Computed values

Zn4MoV (space group #216) was studied in r²SCAN, where its normalized volume derivative of the magnetic moment, (V/M)(dM/dV) equals 2.97 and its inverse volume compressibility equals 128 GPa. Within r2SCAN+U, IrCr2FeO8 (space group #65) is found to have a real dielectric function ε_1(633 nm) of 1.9 and an imaginary part of the dielectric constant at a wavelength of 633 nm of 4.7. In2FeCl8 (space group #12) was studied in HSE, where its calculated energy band gap equals 3.42 eV. Pd8Si (space group #139) was studied in r²SCAN, where its mean Pd Bader volume equals 14.9 Å3 and its mean Si Bader volume equals 12.0 Å3. Cu3BaLi4F12 (space group #204) was studied in HSE, where its size of the largest magnetic moment inside any copper atomic sphere equals 0.81 μ_B. Within r²SCAN, amorphous W61N39 (remark: a learned potential made the glass) is found to have a density (d) of 15.194 g/cc, a mean coordination of 8.773, an average bond length of 2.581 Å and a formation energy of -0.003 eV per atom. Ga4Pt3NiSr2 (space group #115) was studied in r²SCAN, where its (ρλ)_max (worst transport axis) equals 33.8 ×10⁻¹⁶ Ω m². HfTiCu (space group I4mm) was studied in r²SCAN (remark: without LO-TO splitting), where its highest Γ-point phonon frequency equals 246 cm^-1. RbBa2US5 (space group Immm) was studied in r2SCAN+rVV10, where its volume per atom equals 31.9 Å³ per atom. Within r²SCAN, Zr9Re4B (space group P63/mmc) is found to have an imaginary part of the dielectric constant due to interband transitions at 0.5 eV of 64, an imaginary part of the dielectric constant due to interband transitions at 0.75 eV of 57, an imaginary part of the dielectric constant due to interband transitions at 1 eV of 47, an imaginary part of the dielectric constant due to interband transitions at 1.25 eV of 36, an imaginary part of the dielectric constant due to interband transitions at 1.5 eV of 29 and an imaginary part of the dielectric constant due to interband transitions at 2 eV of 28. Silicon at the nitrogen position in alpha-triphosphorus pentanitride (space group #15) (site 8f at 0.14 0.36 0.9) was studied in DD-RSH-CAM, where its (3+/2+) level relative to the valence band maximum equals 0.71 eV, its (3+/2+) level's depth below the conduction band minimum equals 5.71 eV, its (2+/+) level relative to the valence band maximum equals 1.51 eV, its (2+/+) level's depth below the conduction band minimum equals 4.91 eV, its (+/0) level relative to the valence band maximum equals 1.85 eV and its (+/0) level's depth below the conduction band minimum equals 4.58 eV. RbGeVBr6 (space group #149) was studied in r2SCAN with spin–orbit coupling, where its MAE density equals 0.25 MJ/m³, its E_MAE equals 0.47 meV per magnetic atom and its spin-only magnetisation equals 0.08 T. Within r²SCAN, ZrHf2Sc6 (space group #187) is found to have a DOS at E_F with SOC of 0.96 per eV per atom and a cohesive energy per atom with spin-orbit coupling (SOC) of 4.60 eV per atom. Bi substituting for Si at the NiSi2(001)/Si(001) interface (1.69×10¹⁴ per cm²) was studied in HSE (remark: the Fermi level reaches a band edge; an idealized interface; the same calculation in r2SCAN failed its lab check), where its n-type Schottky barrier height equals -0.02 eV and its p-type Schottky barrier height equals 1.17 eV. Within r²SCAN, Ga3CoSc4 (space group #123) is found to have an electric field gradient V_zz at Co of 1.92 ×10²¹ V/m², a quadrupole asymmetry parameter for cobalt of 0.00, a Co quadrupolar coupling constant C_Q (absolute value) of 19.5 MHz and a highest-frequency Co NQR line of 4.18 MHz. Within r2SCAN+rVV10, In2Te2Se (space group #9) (at 300 K) is found to have a phonon thermal conductivity along the a axis of 2.0 W/(m·K), a lattice thermal conductivity κ_l in the b direction of 1.3 W/(m·K) and a c-axis phonon thermal conductivity k_ph of 2.1 W/(m·K). Cu2LaO4 (space group #88) was studied in HSE, where its volume per atom equals 12.0 Å³ per atom. Within r²SCAN, thallium chlorate (TlClO3) (space group #160) is found to have a ν of the strongest IR band of 916 cm^-1, an infrared intensity I_IR of the strongest IR-active phonon of 1660 km/mol, a total integrated IR intensity of 2111 km/mol and a highest LO frequency of the IR-active modes of 994 cm^-1. Within r2SCAN+U, CrCoLa2O6 (space group #14) is found to have a Co quadrupolar coupling constant C_Q (absolute value) of 20.7 MHz, a highest-frequency Co NQR line of 4.42 MHz, an electric field gradient V_zz at Cr of -0.21 ×10²¹ V/m², a quadrupole asymmetry parameter for chromium of 1, a Cr quadrupolar coupling constant C_Q (absolute value) of 0.752 MHz and a highest-frequency Cr NQR line of 0.434 MHz. Within GGA-PBEsol, Pd5Pt4 (space group #139) (at 6 GPa) is found to have a N(E) within ~0.2 eV of E_F of 1.302 states/eV per atom. Within PBE+U, Li2MoO4 (space group R-3) is found to have a ΔE_f of -2.27 eV per atom. Experimentally, it has a formation enthalpy of -363.36 kcal/mol (298 K). The complex formed by a nitrogen interstitial and fluorine at the carbon position in 4H-silicon carbide (space group #186) was studied in r²SCAN (remark: F_C–N_i can rearrange into a lower defect; N_i can rearrange into a lower defect), where its E_bind for F_C^+ + N_i^0 → (F_C–N_i)^+ (positive means attraction) equals 4.16 eV. Within r²SCAN, Co2ZrSi2 (space group #139) is found to have a volume per atom of 13.3 Å³ per atom. Within r²SCAN, MnCo4S8 (space group #12) (at 300 K) is found to have a median v_g of heat-carrying phonons along the direction of lowest κ of 1.6 km/s and a τ_median of heat carriers along the axis of smallest κ of 19 ps.